Calculated properties

formula	space group	functional	result
intermetallic Cs2MgSn	Cmcm	r²SCAN shifted to the HSE06 gap	refractive index for 589 nm light polarised parallel to the a-axis 2.69; refractive index n_b at 589 nm 3.83; refractive index n_c at 589 nm 4.22
Na3LaSc2Se6 (sodium lanthanum scandium selenide)	C2/m	r²SCAN+rVV10 shifted to the HSE06 gap	refractive index along c* at a wavelength of 589 nm 2.49; refractive index n_b at 589 nm 2.72; refractive index for 589 nm light polarised parallel to the a-axis 2.73
RbAuH2 (rubidium gold hydride)	I4/mcm	r²SCAN shifted to the HSE06 gap	n_⊥c (λ = 589 nm) 2.14; refractive index n_c at 589 nm 2.20
BS4Tl3	C2	r²SCAN shifted to the HSE06 gap with spin–orbit coupling	refractive index n_b at 589 nm 3.64; principal refractive index at 589 nm (33° from a) 3.74; refractive index at 13° from [001] at a wavelength of 589 nm 3.99
BaTi2F11 (barium titanium fluoride)	Ima2	r²SCAN shifted to the HSE06 gap	refractive index for 589 nm light polarised parallel to the a-axis 1.52; refractive index n_b at 589 nm 1.50; refractive index n_c at 589 nm 1.61
Cl6Cs2HTl	I4mm	r²SCAN+rVV10 shifted to the HSE06 gap	n_⊥c (λ = 589 nm) 1.86; refractive index n_c at 589 nm 1.80
Na2LiCuTe2 (sodium lithium copper telluride)	Ibam	r²SCAN shifted to the HSE06 gap	refractive index for 589 nm light polarised parallel to the a-axis 2.66; refractive index n_b at 589 nm 2.64; refractive index n_c at 589 nm 2.71
Fr3NpCl6	C2/m	r²SCAN+rVV10 shifted to the HSE06 gap	principal refractive index at 589 nm (19° from a) 1.65; refractive index n_b at 589 nm 1.65; refractive index at 10° from [001] at a wavelength of 589 nm 1.69
TlCu2HfBr8	P-1	r²SCAN+rVV10 shifted to the HSE06 gap	refractive index at 589 nm in a direction 23° from the b axis 1.51; refractive index at 48° from [001] at a wavelength of 589 nm 2.09; principal refractive index at 589 nm (34° from a) 2.16
FH6NO2	Pnma	r²SCAN+rVV10 shifted to the HSE06 gap	refractive index for 589 nm light polarised parallel to the a-axis 1.41; refractive index n_b at 589 nm 1.45; refractive index n_c at 589 nm 1.51
BaGaF5 (barium gallium fluoride)	P212121	r²SCAN shifted to the HSE06 gap	refractive index for 589 nm light polarised parallel to the a-axis 1.51; refractive index n_b at 589 nm 1.52; refractive index n_c at 589 nm 1.52
Na2O7Sb4	C2/c	r²SCAN shifted to the HSE06 gap	refractive index at 589 nm nearly parallel to a* 1.94; refractive index at 7° from [001] at a wavelength of 589 nm 2.03; refractive index n_b at 589 nm 2.04
CsF2O2P	Pnma	r²SCAN shifted to the HSE06 gap	refractive index for 589 nm light polarised parallel to the a-axis 1.46; refractive index n_b at 589 nm 1.51; refractive index n_c at 589 nm 1.47
C10H18CaO5	P-1	r²SCAN+rVV10 shifted to the HSE06 gap	refractive index at 58° from [001] at a wavelength of 589 nm 1.56; refractive index at 42° from [001] at a wavelength of 589 nm 1.59; refractive index at 589 nm in a direction 34° from the b axis 1.61
CsKCaF4 (cesium potassium calcium fluoride)	I4mm	r²SCAN shifted to the HSE06 gap	n_⊥c (λ = 589 nm) 1.45; refractive index n_c at 589 nm 1.46
NH4Be2(BO3)F2	R3	r²SCAN+rVV10 shifted to the HSE06 gap	n_⊥c (λ = 589 nm) 1.50; refractive index n_c at 589 nm 1.46